Calculated properties

Calculations on cubic perovskite KVF3 with r2SCAN+U yield a formation energy of -3.1 eV atom⁻¹.
Calculations on Cs2GeF6 (space group #225) with DFT (LDA) yield a formation energy of -3.2 eV atom⁻¹.
Calculations on ZnCd4S5 (space group I-4) with hybrid DFT (HSE06) yield a formation energy of -0.8 eV atom⁻¹.
With r2SCAN+D3(BJ), we obtain for ZrTaSnSe6 (space group #8) a formation energy of -0.9 eV atom⁻¹.
Calculations on Cd2Zn3S2Te3 (space group #160) with r2SCAN+SOC (remark: doubtful: it includes the strain energy of another functional's geometry) yield a formation energy of -0.6 eV atom⁻¹.
With DFT (r2SCAN), we obtain for Hf2RuRh (space group #123) (2 + 2 superlattice) a formation energy of -0.9 eV atom⁻¹.
With DFT (LDA), we obtain for SrCuMnGe2 (space group #119) a formation energy of -0.3 eV atom⁻¹.
Calculations on BeMoF5 (space group #15) with r2SCAN+U yield a formation energy of -3.1 eV atom⁻¹.
Calculations on Ti2Ni4P3 (space group #6) with r2SCAN+rVV10 yield a formation energy of -0.9 eV atom⁻¹.
Calculations on Y2Tc3Al (space group #166) with DFT (r2SCAN) yield a formation energy of -0.3 eV atom⁻¹.
With r2SCAN+rVV10, we obtain for LaCuTe2 (space group #14) a formation energy of -1.2 eV atom⁻¹.
With DFT (r2SCAN), we obtain for Y3Pt3Al8 (space group C2/m) a formation energy of -0.9 eV atom⁻¹.